DFT results

formula; symmetry; method; result
PbSr₄Te₅; I4/m, no. 87; PBEsol; "volume of the conventional unit cell 712.3 Å³; number of formula units Z 2; volume per atom 35.61 Å³"
Co₅Mo; P-62m, no. 189; PET-OMat-S (machine-learned potential); volume of the conventional unit cell (6 atoms) 67.57 Å³
GeSc₂S₄; R3m, no. 160; rVV10; volume of the conventional unit cell (hexagonal axes, Z = 3) 465.6 Å³
KB₃S₅; P1, no. 1; AM05; volume of the conventional unit cell (9 atoms) 187.1 Å³
ZrHfSe₂Te₂; C2/m, no. 12; PBE+D3(BJ); volume of the conventional unit cell (12 atoms) 318.5 Å³
BiAsSe3; R3m; rVV10; "volume of the conventional unit cell (hexagonal axes) 403.8 Å³; number of atoms in the cell 15"
HoTlIn; Cmmm; r²SCAN; "volume of the conventional unit cell 308.2 Å³; number of formula units Z 4"
In₅Sb₄Bi; Cm, no. 8; PBEsol; volume of the conventional unit cell (Z = 2) 706.9 Å³
NbAlPbSrO₆; F-43m, no. 216; HSE06; "volume of the conventional unit cell 474.6 Å³; number of formula units Z 4"
L12 Fe₃Ge; -; LDA; volume of the conventional unit cell (Z = 1) 44.72 Å³
Al₂Te₃; Cc, no. 9; r²SCAN; "volume of the conventional unit cell 654.6 Å³; number of formula units Z 4; volume per atom 32.73 Å³"
Zn₂CaCs₂Se₂S₂; C2/m, no. 12; vdW-DF-C09; volume of the conventional unit cell (18 atoms) 473.6 Å³
Pb₂GeSSe₂; Imm2, no. 44; SevenNet-l3i5 (machine-learned potential); "volume of the conventional unit cell 320.5 Å³; number of atoms in the cell 12"
NbZrC₂; R-3m, no. 166; r2SCAN-L; volume of the conventional unit cell (hexagonal axes, 12 atoms) 145.2 Å³
AlAgS₂; P-4m2, no. 115; PET-OMat-S (machine-learned potential); volume of the conventional unit cell (4 atoms) 86.26 Å³
NbTaN₂; P-6m2, no. 187; PBE; "volume of the conventional unit cell 42.96 Å³; number of formula units Z 1; volume per atom 10.74 Å³"
NaInS2; R-3m; PBEsol; "volume of the conventional unit cell (hexagonal axes) 248.7 Å³; number of atoms in the cell 12; volume per atom 20.73 Å³"
LaMgAuAg; R3m; MACE-MPA-0 (machine-learned potential); "volume of the conventional unit cell (hexagonal axes) 289.5 Å³; number of formula units Z 3; volume per atom 24.12 Å³"
GaAl2B2P2N3; Cm; PET-MAD-S 1.6 (machine-learned potential); volume of the conventional unit cell (Z = 2) 228.7 Å³
In₇Ni₈Co; Cm, no. 8; r²SCAN; volume of the conventional unit cell (32 atoms) 508.8 Å³
fct PtCo; -; PBEsol; volume of the conventional unit cell (Z = 1) 25.83 Å³
RhAg₂Ru₃Mo₂; Amm2, no. 38; HSE03+SOC; "volume of the conventional unit cell 234.5 Å³; number of formula units Z 2"
hexagonal CdS; -; PET-OMat-S+D3(BJ) (machine-learned potential); volume of the conventional unit cell (4 atoms) 100.9 Å³
ZnMgO₂; P4/mmm, no. 123; r²SCAN; "volume of the conventional unit cell 38.17 Å³; number of atoms in the cell 4"
HgZn₄S₅; R3m, no. 160; PBEsol; "volume of the conventional unit cell (hexagonal axes) 609.7 Å³; number of formula units Z 3"
Ru₄CaSrAs₄; C2/m, no. 12; r²SCAN; "volume of the conventional unit cell 377.8 Å³; number of formula units Z 2"
PbSnCd₂Ge₂P₂As₂; P1, no. 1; vdW-DF2; volume of the conventional unit cell (Z = 1) 284.6 Å³
AgO; P42/mmc; PBEsol; "volume of the conventional unit cell 57.02 Å³; number of atoms in the cell 4"
Ba4Mg5In2P8; Fddd; HSEsol; "volume of the conventional unit cell 3698 Å³; number of formula units Z 8"
cubic Laves phase Co₂Nb; -; r²SCAN; volume of the conventional unit cell (Z = 8) 297.3 Å³
Y2GeO; I-42d; r²SCAN; "volume of the conventional unit cell 338.2 Å³; number of atoms in the cell 16; volume per atom 21.14 Å³"
BiAgSe₂; Fd-3m, no. 227; r2SCAN+rVV10; volume of the conventional unit cell (64 atoms) 1564 Å³